Computed values

crystal, space group, theory, total spin moment (SOC included) [μB per formula unit]
hexagonal AuLa6Te2, P-62m, r2SCAN+rVV10, 1.49
orthorhombic Np2BaF11, Ima2, r2SCAN+U, 4.75
monoclinic Au2Sr3Ba, C2/m, r²SCAN, 0.10
trigonal NpZn2Ba3O9, P-3m1, r²SCAN, 1.00
W3Co3C, Fd-3m, r²SCAN, 5.00
orthorhombic Ba2Sb, Cmcm, r2SCAN+rVV10, 0.89
hexagonal BiLa3N, P63/mmc, r2SCAN+rVV10, 0.61
monoclinic PtCo5La12, C2/m, r2SCAN+rVV10, 0.89
monoclinic Ti3Te3S, P21/m, r²SCAN, 0.96
monoclinic Cu2Pt4Pd3, C2/m, r²SCAN, 0.00
Pu3Ir4P4, Immm, r²SCAN, 5.03
Gd5Pb3, P63/mcm, r²SCAN, 38.03
Zr2Bi, Cmcm, r²SCAN, 0.52
orthorhombic Sr6SbSe4, Cmcm, r2SCAN+rVV10, 0.99
tetragonal InPt2La5, I4/mcm, r²SCAN, 0.35
Rb3HgNp2O9, P-3m1, r²SCAN, 0.94